Computed values

With DFT (r2SCAN), we obtain for Ga4As3Bi (No. 215) a unit-cell volume (8 atoms) of 199.0 Å³.